Simulation summary

Crystal; Symmetry; Functional; Remark; Result
TaNb2C3; #8; SevenNet-0 (machine-learned potential); -; "cell volume V 272.3 Å³; number of atoms in the cell 24"
V4MoN5; #166; GFN1-xTB (tight binding); doubtful: it relaxed to a cell whose proportions differ from the given one's by over 8%; "unit cell volume (hexagonal axes) 247.3 Å³; number of atoms in the cell 30; volume per atom 8.244 Å³"